Calculated properties

formula  symmetry  case  functional  remark  result
YBi(PO₄)₂  I-4m2  Yᵢ center  r²SCAN with HSE06 band edges  -  N_unpaired (q = +3) 0.00; N_unpaired (q = +2) 1; N_unpaired (q = +1) 0.00; N_unpaired (q = 0) 1; N_unpaired (q = -1) 0.00; N_unpaired (q = -3) 0.00
BaZn₃V₂O₈(OH)₂  R-3m  Va_O center, Wyckoff site 18h, x = 0.16, y = 0.84, z = 0.56  r²SCAN with HSE06 band edges  further charges may be stable; By its imaginary polar vibration the perfect crystal would distort at 0 K, and these numbers are for the undistorted form  N_unpaired (q = +2) 0.00; N_unpaired (q = +1) 1
ordered Ga₀.₇₅Al₀.₂₅N  P-43m  Nᵢ center  r²SCAN with HSE06 band edges  further charges may be stable  N_unpaired (q = +2) 1; N_unpaired (q = +1) 2; N_unpaired (q = 0) 1; N_unpaired (q = -1) 0.00
BaLa2Sc2O7  P42/mnm  K on Ba's site  r²SCAN with HSE06 band edges  -  N_unpaired (q = 0) 1; N_unpaired (q = -1) 0.00